Simulation summary

formula & space group & functional & band centre from the Fermi level (filled shells, Se 4p) [eV] \\
\hline
RaAuAmSe$_3$ & Cmcm & r2SCAN+rVV10 & -2.65 \\
InCrSe$_2$ & R3m & r²SCAN & -3.42 \\